r2SCAN run on Ba3MoOSe4 in Cm, monoclinic finished: calculated density = 5.42 g/cm³, energy above the lowest-energy combination of other phases = 418 meV per atom, E_coh per atom = 4.40 eV per atom
r2SCAN run on La6OsO12 in R-3, rhombohedral finished: shear modulus = 52 GPa, Young's modulus E = 138 GPa
HSE06 run on SrMn(SeO4)2 in R-3, rhombohedral finished: ε_∞ = 3.03, refractive index n = 1.74, linear birefringence = 0.037, electronic zero-frequency reflectivity R(0) = 0.073, high-frequency polarizability α_∞ = 15.3 Å³ per formula unit
r2SCAN run on Li2Si3O7 in Pbcm, -0.8% uniaxial strain along [100] finished: strain energy per atom = 0.214 meV per atom, σ (uniaxial, tension positive) = -0.717 GPa
PBEsol run on delafossite YCuO2 in R-3m, rhombohedral, +1.5% shear strain between [11-20] and [1-100] finished: min. optical phonon freq. at Γ (imag. as negative) = 121.6 cm^-1
r2SCAN+rVV10 run on W(PO4)2 in P-3m1, trigonal finished: hole effective mass m_h* in the (001) plane = 12 m₀, effective hole mass along the crystallographic c axis = 9.7 m₀
r2SCAN+rVV10 run on La2OSe2 in Pnma, at 300 K finished: phononic part of the thermal conductivity for heat flow along the crystallographic a axis = 0.98 W/(m·K), b-axis lattice thermal conductivity = 3.7 W/(m·K), lattice thermal conductivity along [001] = 2.3 W/(m·K)
r2SCAN run on SmSnF7 in P21/c, monoclinic finished: energy separation between the two highest valence bands = 0.00 eV
r2SCAN with HSE06 band edges run on ZnGa2Se4 in P-42m, tetragonal, H_i, in the growth that favours it most finished: formation energy with the Fermi level at midgap = 1.33 eV
PBEsol run on Ba3MoS6 in C2/m finished: min. optical phonon freq. at Γ (imag. as negative) = -148.8 cm^-1
r2SCAN+rVV10 run on CsAgOsBr6 in P312, trigonal finished: shortest Os–Br bond length = 2.49 Å, shortest Ag–Br bond length = 2.82 Å, shortest Cs–Br bond length = 3.55 Å
r2SCAN+rVV10 run on Sc3In3UTe8 in R-3m, rhombohedral finished: magnetic moment at the U site = 2.34 μB
r2SCAN run on kappa-phase Zr9Mo4Fe (remark: metallic, and in good metals electrons carry most of the heat) finished: K/G = 3.43, longitudinal sound velocity = 4.75 km/s, S-wave velocity V_S = 2.18 km/s, Debye sound velocity v_D = 2.45 km/s, Debye temperature (Θ_D) = 268 K, κ_L,min = 0.68 W/(m·K)
r2SCAN and HSE06 run on NpO2(IO3) in Pna21 finished: maximum longitudinal piezoelectric stress coefficient = 0.85 C/m2, max. longitudinal piezo coefficient d = 22.3 pC/N, largest shear piezoelectric modulus d = 29.9 pC/N, highest longitudinal piezoelectric coefficient g = 268 mV m/N, highest electromechanical coupling constant K² (thickness mode) = 15.9 %, maximum thickness-shear-mode (TSM) coupling coefficient k² = 16.1 %
HSE06, on the structure from r2SCAN+U, of the electrons alone, at long wavelengths run on Li4Mn2Ti3V3O16 in P1, triclinic finished: linear birefringence = 0.257, refractive index n = 2.133
r2SCAN run on YScRh2 in Fm-3m, cubic finished: 4d-projected local density of states at the Fermi level per eV per yttrium atom = 0.25, 3d-projected local density of states at the Fermi level per eV per scandium atom = 0.26, 4d-projected local density of states at the Fermi level per eV per rhodium atom = 0.32